Computed values

AlLa₂Ge₂ in Cmcm by r2SCAN -> cell volume V 504.2 Å³, number of atoms in the cell 20, volume per atom 25.21 Å³